DFT results

ordered Ba0.6Ca0.4 in R3c, No. 161 by r2SCAN meta-GGA => calculated bandgap energy 0.00 eV
zinc iridium sulfide (ZnIr2S4) in Fd-3m, No. 227, electrons by HSE06+SOC => maximum S²σ/τ at room temperature for abs(S) ≥ 100 μV/K 26 ×10¹⁰ W/(m K² s)
silver tetraiodozincate in I-4, No. 82 by SevenNet-0 (machine-learned potential) => lowest zone-center optical phonon frequency (negative if imaginary) 29.50 1/cm
ordered Ge0.5Si0.5S2 in I-4, No. 82, P_Si center by r2SCAN with HSE06 band edges (remark: further charges may be stable) => emission bandwidth at room temperature for hole capture by a center of charge -1 0.48 eV